Computed values

We ran DFT-r2SCAN on Ga$_{7}$S$_{10}$ (R32) and found that its Kurtz–Perry effective second-harmonic generation coefficient d$_{KP}$ is 2.34 pm/V, its maximum second-order NLO coefficient d for co-polarized fundamental and SH waves is 3.39 pm/V and its Miller's delta is 0.031 pm/V.

When orthorhombic CZSiS is calculated with DFT-r2SCAN, the Kurtz–Perry effective second-harmonic generation coefficient d$_{KP}$ is 4.66 pm/V, the maximum second-order NLO coefficient d for co-polarized fundamental and SH waves is 9.25 pm/V and the Miller's delta is 0.025 pm/V.

We ran DFT-r2SCAN on YScO3 (P63cm) and found that its Kurtz–Perry effective second-harmonic generation coefficient d$_{KP}$ is 0.43 pm/V, its maximum second-order NLO coefficient d for co-polarized fundamental and SH waves is 0.85 pm/V and its Miller's delta is 0.017 pm/V.

When Tm(HCO$_{2}$)$_{3}$ (thulium(III) formate) (R3m) is calculated with DFT-r2SCAN, the Kurtz–Perry effective second-harmonic generation coefficient d$_{KP}$ is 1.37 pm/V, the maximum second-order NLO coefficient d for co-polarized fundamental and SH waves is 1.95 pm/V and the Miller's delta is 0.177 pm/V.